formula; space group; case; theory; remark; surface formation energy [J/m²]
Cu27Ag13 (110); No. 1; -; r2SCAN; -; 1.36
MgB12H9 (001); No. 1; -; r2SCAN; -; 0.55
DyHf4O2N4 (010); No. 63; -; r2SCAN; -; 1.62
In2Ga2STe3 (11-20); No. 160; 8.3 Å thick layer; HISS; doubtful: it includes the strain energy of another functional's geometry; 0.06
Ca5Au4 (001); No. 14; -; r2SCAN+rVV10; -; 0.84
PbMgGa2N4; I-42m; (110) surface; r2SCAN; -; 1.67
CuAl5 (101); No. 123; 13.6 Å thick layer; PBEsol; -; 1.18
TiTaRe2 (01-18); No. 166; -; r2SCAN; -; 3.27
CePd2Sn3; Pbcm; (100) surface; r2SCAN; -; 0.86
NiMnO2F2 (010); No. 13; top layer 2 F, then Ni; r2SCAN+U; -; 0.79
SrLaSiO3N (101); No. 62; -; r2SCAN; -; 0.89
Mg2PdGa2 (001); No. 12; top layer MgGa, then MgPd; r2SCAN; -; 0.91
BaMgF4; Cmc21; (100) surface, ending in BaMgF4 over BaMgF4; r2SCAN; -; 0.59
Ta6Nb5 (100); No. 12; 5.9 Å thick layer; SevenNet-0 (machine-learned potential); -; 2.62
Mg3Ag4 (101); No. 139; top layer Ag, then Ag and Mg; r2SCAN; -; 1.09
BeSi6C6 (11-20); No. 164; -; r2SCAN; -; 2.89
Ag4Al3 (100); No. 71; 7.6 Å thick layer; PBEsol+D3(BJ); doubtful: it includes the strain energy of another functional's geometry; 1.72
Nb2WMoC4; P3m1; (11-20) surface, 5.9 Å film; HSE06; doubtful: it includes the strain energy of another functional's geometry; 3.16
Ti4N5 (110); No. 87; top layer a half-occupied layer of N, then Ti and N; r2SCAN; -; 1.74
BeB4C2N2 (001); No. 62; -; r2SCAN; -; 0.67
B2 PdAl (100); No. 221; top layer a half-occupied layer of Al, then Pd; r2SCAN; -; 1.90
IrCo4Al5 (110); No. 123; 6.1 Å thick layer; MACE-MPA-0 (machine-learned potential); -; 2.05
C6H2Cl3OTl (001); No. 15; top layer H, then Cl; r2SCAN+rVV10; -; 0.13
VCrMnGe; F-43m; (110) surface, 8.1 Å film; r2SCAN+rVV10; doubtful: it includes the strain energy of another functional's geometry; 2.04